Calculated properties

Y3AlTe4Se2 [Cmc2_1, orthorhombic], temperature: 900, bands: hse06, carriers: holes, doping: 19; r2SCAN's bands fitted to HSE06's (with spin-orbit coupling); E_CBM − E_VBM of the bands used (HSE06+SOC) 1.51 eV
GeSbSe [Pnna], temperature: 600, bands: hse06, carriers: electrons, doping: 19; r2SCAN's bands fitted to HSE06's (with spin-orbit coupling); E_CBM − E_VBM of the bands used (HSE06+SOC) 1.66 eV
half-Heusler ScRhTe, temperature: 600, bands: hse06, carriers: holes, doping: 19; r2SCAN's bands fitted to HSE06's (with spin-orbit coupling); E_CBM − E_VBM of the bands used (HSE06+SOC) 0.91 eV
CuAgAsP3 [P2_1, monoclinic], temperature: 600, bands: hse06, carriers: holes, doping: 19; r2SCAN's bands fitted to HSE06's (with spin-orbit coupling); E_CBM − E_VBM of the bands used (HSE06+SOC) 1.28 eV